Calculated properties

When tetragonal Sc2Ir5P2 (P4/mmm) is calculated with r2SCAN, the maximum phonon energy is 62 meV.
We ran HSE06 on CaV2O6 (C2/m) and found that its computed E_gap is 4.51 eV.
When orthorhombic Ca2AgCoF8 (Cmmm) is calculated with r2SCAN+U, the elastic modulus c11 is 144 GPa, the elastic modulus c12 is 4.7 GPa, the elastic modulus c13 is 62.5 GPa, the elastic modulus c22 is 148 GPa, the elastic modulus c23 is 35.7 GPa and the elastic modulus c33 is 133 GPa.
When Cs2RbMg3H9 (R-3m) (-3% uniaxial strain along [11-20], other dimensions held) is calculated with PBEsol (remark: without LO-TO splitting), the ω_max(Γ) is 1329 1/cm.
We ran a photovoltaic cell's simulation (drift-diffusion, with HSE06's gap and AMSET on r2SCAN's bands) on LaGaSe2 (Pm) and found that its PCE under a 405 nm laser is 13.8 %, its fill factor under 405 nm laser illumination is 75 %, its short-circuit current per unit incident power under 405 nm laser illumination is 327 mA/W and its PV cell open circuit voltage under laser light (λ = 405 nm) is 0.56 V.
We ran r2SCAN+U on triclinic BiMnNbO5 (P-1) and found that its elastic modulus c24 is 1.9 GPa, its elastic modulus c25 is 1.4 GPa, its elastic modulus c26 is 5.5 GPa, its elastic modulus c34 is 3.4 GPa, its elastic modulus c35 is -20.6 GPa and its elastic modulus c36 is 8.5 GPa.
When monoclinic La2PtAu (P21/m) is calculated with r2SCAN, the bulk modulus K is 78 GPa.
When orthorhombic KLaNiN2 (Pmmn) is calculated with r2SCAN, the mass per unit volume is 4.25 g/cc, the energy above the lowest-energy combination of other phases is 94 meV atom⁻¹, the cohesive energy of the solid is 4.42 eV atom⁻¹ and the Fermi-level density of states is 0.29 per eV per atom.
We ran r2SCAN on orthorhombic PdAg4Au2 (Cmmm) and found that its imaginary part of the interband dielectric function at 3 eV is 7.3 and its imaginary part of the interband dielectric function at 5 eV is 4.5.
When orthorhombic NdMoO4Cl (Pbam) is calculated with HSE06 (remark: 4f levels left out), the computed smallest direct gap is 4.10 eV.
When monoclinic K2CeBr2Cl4 (C2/m) is calculated with r2SCAN+rVV10, the energy offset between the first and second valence bands is 0.00 eV.
When monoclinic LiIrF5 (C2/c) is calculated with r2SCAN, the electron effective mass m_n* (density of states) is 19 m₀, the effective density of states for electrons at T = 300 K is 2e+21 per cm³, the energy separation to the next conduction band of the same spin is 0.00 eV, the effective hole mass is 5.2 m₀, the effective hole mass for density of states calculations is 17 m₀ and the valence-band effective DOS at 300 K is 1.7e+21 per cm³.